Simulation summary

SrCaZnIn (#216) by r²SCAN -> CIE 1976 lightness 80, CIE 1976 a* coordinate -2, CIELAB b* -6, metric chroma C*_ab 6
YPuO4 (P4/mmm) by r²SCAN -> N_V (300 K) 1.8e+20 cm^-3, splitting between the top valence band and the next same-spin band 0.03 eV, absolute energy difference between the majority- and minority-spin VBMs 0.17 eV
Hf₂TiGeO₈ (#47), neutral Hf-site vacancy (site 1 of 2), 36-atom cell by r²SCAN (remark: doubtful) -> calculated maximum gap around the Fermi energy 1.195 eV
Cu₃POSe₃ (#8), F substitutional on O by r2SCAN with HSE06 band edges -> (+/−) charge transition level above the VBM 0.21 eV, (+/−) charge transition level below the CBM 1.05 eV
RaCaDy₄O₈ (#26) by DD-r2SCANH (remark: 4f levels left out) -> smallest vertical gap relative to the band gap E_g, both from DD-r2SCANH 0.00 eV
AgSnGaF₆ (#143), -1.5% biaxial strain in the (0001) plane by PBEsol -> lowest optical phonon frequency at Γ (imaginary shown as negative) 72.79 cm^-1, mean high-frequency relative permittivity 3.247, orientationally averaged refractive index in the long-wavelength limit 1.802, birefringence Δn (n_e − n_o) -0.098
Ca₅As₃ (#193) by r2SCAN+rVV10 -> heat of formation -1.3 eV per atom
NiSiS₃ (#12) by rVV10 -> calculated band gap 0.6 eV